| crystal | space group | case | functional | remark | result |
|---|---|---|---|---|---|
| tetragonal Cu8Ge | I4/mmm, #139 | (301) surface plane | r2SCAN | - | surface energy σ 1.4 J m-2 |
| orthorhombic Sc4CuS2 | Cmcm, #63 | - | r2SCAN | - | 450 nm reflectance 34 %; 550 nm reflectance 41 %; 633 nm reflectance 46 %; 650 nm reflectance 47 % |
| tetragonal Mg2CoRh5B2 | P4/mbm, #127 | - | r2SCAN | - | ⟨V_Bader⟩(Mg) 5.3 Å3; ⟨V_Bader⟩(Co) 11.1 Å3; ⟨V_Bader⟩(Rh) 17.9 Å3; ⟨V_Bader⟩(B) 7.2 Å3 |
| CaIrO3-type MgGeO3 | - | Ge vacancy | r2SCAN with HSE06 band edges | further charges may be stable | trap level Et − Ev (-3/-4) 2.48 eV; trap depth Ec − Et (-3/-4) 2.25 eV |
| Ca3Al2As4 | C2/c | As on Al's site | r2SCAN with HSE06 band edges | further charges may be stable | emission FWHM at 300 K for hole capture in charge state -2 0.37 eV |
| monoclinic YSnF7 | P2_1/c, #14 | - | r2SCAN | - | first moment of the normalized yttrium partial phonon density of states 201 cm⁻¹; first moment of the normalized tin partial phonon density of states 230 cm⁻¹; first moment of the normalized fluorine partial phonon density of states 298 cm⁻¹ |
| FeOF | P21/c | - | HSE06 | - | theoretical E_gap 3.9 eV |
| monoclinic Pr(HF)(BF4)2F | P2_1/m, #11 | - | r2SCAN | has imaginary modes | minimum phonon frequency (negative if imaginary) -21 cm⁻¹; frequency of the highest phonon mode 3341 cm⁻¹; highest long-wavelength LO phonon frequency ωLO 3341 cm⁻¹ |
| monoclinic CeAgCl6 | C2/m, #12 | - | r2SCAN+rVV10 | - | total magnetic moment per atom 0.0 Bohr magnetons per atom |
| tetragonal La2PSb | P4/mmm, #123 | - | r2SCAN | - | cell volume per atom 32 A^3/atom |
| cubic ScRh2Ga | Fm-3m, #225 | - | r2SCAN | - | interband ε2 at 3 eV 15; interband ε2 at 5 eV 16 |
| AlB2-type CaGa2 | - | - | r2SCAN | - | interband ε2 at 0.5 eV 14; interband ε2 at 0.75 eV 15; interband ε2 at 1 eV 13; interband ε2 at 1.25 eV 8.3; interband ε2 at 1.5 eV 3.8; interband ε2 at 2 eV 25 |